DFT results

Compound, Symmetry, Method, Average static dielectric constant, Average polar phonon energy [meV], Mean phonon frequency [meV]
Ruddlesden-Popper Ba2SnO4, I4/mmm, r2SCAN, 17.6, 53, 33
half-Heusler ScNiSb, F-43m, r2SCAN, 20.7, 31, 23
chalcopyrite CdSiAs2, I-42d, r2SCAN, 13.9, 27, 24